Computed values

PBEsol+DMFT gives the (11-20) face of rhombohedral Ru3PtAl4 (space group R-3m, no. 166) (slab thickness = 6.3 Å) an electronic specific heat coefficient of 14.576 mJ/(mol K²). PBEsol+DMFT gives tetragonal Hf3Ru2Ga (space group P4/mmm, no. 123) an electronic specific heat coefficient of 8.502 mJ/(mol K²). PBEsol+DMFT gives trigonal W2VSe4Te2 (space group P3m1, no. 156) an electronic specific heat coefficient of 26.604 mJ/(mol K²). PBEsol+DMFT gives TiNi3Ge2 (space group P63/mmc) an electronic specific heat coefficient of 11.604 mJ/(mol K²). PBEsol+DMFT predicts that tetragonal V2Mn (space group I4/mmm, no. 139) (ε_biax = -1% in the (110) plane) has an electronic specific heat coefficient of 4.047 mJ/(mol K²). PBEsol+DMFT predicts that orthorhombic Ca2Cu3O5 (space group Cmmm, no. 65) has an electronic specific heat coefficient of 10.81 mJ/(mol K²). PBEsol+DMFT gives NiPtAl4 (space group P4/mmm) (1 + 1 superlattice) an electronic specific heat coefficient of 5.784 mJ/(mol K²). PBEsol+DMFT gives LaRhNiSnSb (space group P4/nmm) (-1% biaxial strain in the (100) plane) an electronic specific heat coefficient of 7.910 mJ/(mol K²). PBEsol+DMFT gives Ta2CrCo (space group P4/mmm) an electronic specific heat coefficient of 10.624 mJ/(mol K²). PBEsol+DMFT predicts that tetragonal ScCoBN (space group P4/nmm, no. 129) has an electronic specific heat coefficient of 3.316 mJ/(mol K²). PBEsol+DMFT gives orthorhombic CoIrPt4 (space group Cmmm, no. 65) an electronic specific heat coefficient of 54.072 mJ/(mol K²). PBEsol+DMFT predicts that Co4NiAl3 (space group Cmmm) has an electronic specific heat coefficient of 39.784 mJ/(mol K²). PBEsol+DMFT predicts that monoclinic Sc2CrC2 (space group C2/m, no. 12) has an electronic specific heat coefficient of 10.775 mJ/(mol K²). PBEsol+DMFT gives cubic Ta2WCo (space group Fm-3m, no. 225) an electronic specific heat coefficient of 18.336 mJ/(mol K²). PBEsol+DMFT predicts that SrNi2Si2 (space group I4/mmm) has an electronic specific heat coefficient of 7.745 mJ/(mol K²). PBEsol+DMFT gives cubic nickel germanide (NiGe) (space group P213, no. 198) (-2% axial strain in the [111] direction) an electronic specific heat coefficient of 1.216 mJ/(mol K²). PBEsol+DMFT predicts that orthorhombic ScRhNiIn (space group Imm2, no. 44) has an electronic specific heat coefficient of 8.612 mJ/(mol K²). PBEsol+DMFT predicts that orthorhombic V3InN (space group Cmcm, no. 63) has an electronic specific heat coefficient of 16.155 mJ/(mol K²). PBEsol+DMFT predicts that tetragonal Co3Al2Si (space group P4/mmm, no. 123) has an electronic specific heat coefficient of 22.068 mJ/(mol K²). PBEsol+DMFT predicts that cubic CaTiZnGa (space group F-43m, no. 216) (lattice fixed to that of CaScZnGa) has an electronic specific heat coefficient of 24.428 mJ/(mol K²). PBEsol+DMFT gives a (001) film of Hf2CoNi6 (about 12 Å thick (on the ordered crystal's own axes), with Pt for the outermost Ni) an electronic specific heat coefficient of 36.216 mJ/(mol K²). PBEsol+DMFT predicts that Zr3Pt2RuZn3 (space group P-62m) has an electronic specific heat coefficient of 16.380 mJ/(mol K²). PBEsol+DMFT gives tetragonal ZrRuAuZn (space group I-4m2, no. 119) an electronic specific heat coefficient of 3.728 mJ/(mol K²). PBEsol+DMFT predicts that orthorhombic AgRuGa (space group Pmmm, no. 47) has an electronic specific heat coefficient of 4.656 mJ/(mol K²).